Simulation summary

With r2SCAN, we obtain for YPd$_{3}$Ga$_{4}$ [P4/mmm, no. 123] a worst-axis resistivity scaling figure of merit ρ$_{0}$ × λ of 15.4 ×10⁻¹⁶ Ω m².
Calculations on GaSiTe$_{4}$ [I$\bar{4}$, no. 82] with r2SCAN+rVV10 yield a worst-axis resistivity scaling figure of merit ρ$_{0}$ × λ of 24.2 ×10⁻¹⁶ Ω m².
With r2SCAN+rVV10, we obtain for Ca6P3O [Cmc21] a worst-axis resistivity scaling figure of merit ρ$_{0}$ × λ of 112 ×10⁻¹⁶ Ω m² and a spin polarization of the current of 57 %.
Calculations on Pd$_{3}$PtB$_{2}$ [Pm, no. 6] with r2SCAN yield a worst-axis resistivity scaling figure of merit ρ$_{0}$ × λ of 22.4 ×10⁻¹⁶ Ω m².